Simulation summary

We ran HSE06 on half-Heusler TmNiSb and found that its undoped Seebeck coefficient with scattering by density of states (300 K) is 608 μV/K, its undoped Seebeck coefficient with scattering by density of states (600 K) is 313 μV/K and its undoped Seebeck coefficient with scattering by density of states (900 K) is 212 μV/K.

When Mg2Ga2Se5 (space group P-3m1) is calculated with r2SCAN + SOC (remark: The undoped crystal's own electrons and holes change the coefficient by 10 μV/K or more up to 10¹⁸ per cm³ at 900 K, and the second set's often at heavier doping and lower temperature too. Those values hang on the gap, and on giving electrons and holes the same relaxation time. r2SCAN usually makes a gap too narrow. HSE06 gives these bands a gap of 1.24 eV), the undoped Seebeck coefficient with scattering by density of states (600 K) is -702 μV/K and the undoped Seebeck coefficient with scattering by density of states (900 K) is -471 μV/K.